DFT results

BaIn2Sb2 (space group R3m) / r²SCAN+rVV10 / unit cell volume (hexagonal axes, Z = 3) 534.1 Å³
tetragonal InSn (space group I4₁/amd, No. 141) / HSEsol / unit cell volume 207.5 Å³ / number of formula units Z 4 / volume per atom 25.94 Å³
HgPt2I6 (space group P-1) / r²SCAN+rVV10 / unit cell volume (9 atoms) 317.3 Å³
orthorhombic K₂PtBi₂ (space group Cmcm, No. 63) / r²SCAN+rVV10 / unit cell volume (Z = 4) 662.4 Å³
orthorhombic Ga₄NPAs₂ (space group Pmm2, No. 25) / SOGGA11 / unit cell volume (Z = 1) 150.7 Å³
Hf2NbTi2C5 (space group Imm2) / MACE-MPA-0 (machine-learned potential) / unit cell volume (20 atoms) 228.8 Å³ / volume per atom 11.44 Å³
hexagonal YHf (space group P6̄m2, No. 187) / r2SCAN / unit cell volume 53.36 Å³ / number of formula units Z 1
Ga (space group Cmce) / PBE / unit cell volume 164.3 Å³ / number of atoms in the cell 8
monoclinic Ni₂Rh₂Zn₃ (space group C2/m, No. 12) / r2SCAN / unit cell volume 175.7 Å³ / number of atoms in the cell 14
SrCaPt4Sb4 (space group P4mm) / OFR2 / unit cell volume 227.2 Å³ / number of formula units Z 1 / volume per atom 22.72 Å³
GaN / PET-OMat-S (machine-learned potential) / unit cell volume 47.02 Å³ / number of atoms in the cell 4 / volume per atom 11.75 Å³
Ti2AlN (space group P63/mmc) / PBE+D3 / unit cell volume 102.0 Å³ / number of atoms in the cell 8 / volume per atom 12.75 Å³
cubic Pb₂FeNbO₆ (space group Fm3̄m, No. 225) / HSE06 (remark: not the ground state) / unit cell volume 508.0 Å³ / number of atoms in the cell 40
IrSbS (space group Pmn21) / revPBE / unit cell volume 120.7 Å³ / number of atoms in the cell 6
monoclinic HfTiSi₂ (space group P2₁/m, No. 11) / PBE / unit cell volume 128.7 Å³ / number of formula units Z 2 / volume per atom 16.08 Å³
orthorhombic Y₃InS₆ (space group Cmc2₁, No. 36) / r2SCAN / unit cell volume (Z = 4) 945.5 Å³ / volume per atom 23.64 Å³
tetragonal HfZrSi₂O₈ (space group I4̄m2, No. 119) / PBEsol / unit cell volume (24 atoms) 261.4 Å³
trigonal BeB₂N₂ (space group P3m1, No. 156) / r2SCAN / unit cell volume 32.35 Å³ / number of formula units Z 1
tetragonal BaZr₂As₂ (space group I4/mmm, No. 139) / OFR2 / unit cell volume (10 atoms) 258.3 Å³
monoclinic BaCaLaN₂ (space group P2/m, No. 10) / vdW-DF2 / unit cell volume (10 atoms) 264.1 Å³
Fe3Rh2Ir4 (space group C2/m) / r2SCAN / unit cell volume (18 atoms) 243.0 Å³ / volume per atom 13.50 Å³
monoclinic SrGa₂O₄ (space group P2₁, No. 4) / vdW-DF2 / unit cell volume (Z = 4) 439.4 Å³
TaNb5P6 (space group Amm2) / LDA / unit cell volume (Z = 2) 368.7 Å³
orthorhombic Tb₂PrNi₃ (space group Pnma, No. 62) / PBE / unit cell volume 499.2 Å³ / number of formula units Z 4 / volume per atom 20.80 Å³
orthorhombic Fe₂Co₂MnO₈ (space group C222₁, No. 20) / PBE+U / unit cell volume (52 atoms) 574.6 Å³
Pb2SnSe2Te (space group P3m1) / BEEF-vdW / unit cell volume (6 atoms) 191.9 Å³
rhombohedral Mg₄PdAu₂ (space group R3̄m, No. 166) / SOGGA / unit cell volume (hexagonal axes, 21 atoms) 382.8 Å³
orthorhombic Mg₃AsBi (space group Pmm2, No. 25) / SevenNet-0 (machine-learned potential) / unit cell volume 138.7 Å³ / number of formula units Z 1
rhombohedral TmAgTe₂ (space group R3̄m, No. 166) / PBEsol / unit cell volume (hexagonal axes, Z = 3) 327.4 Å³
HfTi3C4 (space group C2/m) / r2SCAN / unit cell volume 172.2 Å³ / number of atoms in the cell 16
antiperovskite La3InN (space group Pm-3m) / RPBE / unit cell volume 140.4 Å³ / number of formula units Z 1
Na2LiSb (space group P63/mmc) / PET-OMat-S (machine-learned potential) / unit cell volume 209.6 Å³ / number of formula units Z 2 / volume per atom 26.20 Å³